First-principles data

## CaMgIn$_{2}$ (P4/mmm)
DFT-r2SCAN results
Ca-site V$_{zz}$: -0.25 ×10²¹ V/m²
EFG asymmetry parameter η at the Ca site: 0.00
abs(C$_{Q}$) for Ca: 0.248 MHz
max. NQR freq. (Ca): 0.053 MHz
Mg-site V$_{zz}$: 0.26 ×10²¹ V/m²
EFG asymmetry parameter η at the Mg site: 0.00

## GeSb$_{2}$Te$_{4}$ (R3m), biaxially strained by +2% in the (0001) plane
vdW-DF3-opt2 results
softest optical mode frequency at q = 0 (negative if unstable): 39.18 cm-1